- Cu2Au4Ge (#65): r2SCAN R(450 nm) 56 %, R(550 nm) 65 %, R(633 nm) 71 %, R(650 nm) 71 %
- LaIr2Ge2 (#139): r2SCAN R(450 nm) 45 %, R(550 nm) 43 %, R(633 nm) 45 %, R(650 nm) 45 %